Gd₂Pt₃InGa₄ (Cmc2₁); r2SCAN; cell volume V: 750.0 Å³; number of atoms in the cell: 40
C24H36N10Ni (P-1); r2SCAN+rVV10; unit-cell volume (Z = 1): 603.5 Å³